Simulation summary

1. VCdMgO₄ (#8): mTASK (remark: another spin order may be lower) net magnetic moment 1.00 μB/formula unit
2. Cu₂Pt₅NiFe₄ (#139): PBEsol (remark: another spin order may be lower) net magnetic moment 13.15 μB/formula unit
3. RbNiC₂N₂Br (#139): r2SCAN net magnetic moment 0.00 μB/formula unit
4. δ-UO₃: r²SCAN+U net magnetic moment 0.00 μB/formula unit
5. Ni₅O₆ (#12): r²SCAN+U net magnetic moment 0.00 μB/formula unit
6. RhZnGa (Fdd2): PBE net magnetic moment 0.00 μB/formula unit
7. Au₉MnTa₂ (#123): r2SCAN (remark: another spin order may be lower) net magnetic moment 7.80 μB/formula unit
8. NpNiF₆ (#225): r²SCAN+U net magnetic moment 5.00 μB/formula unit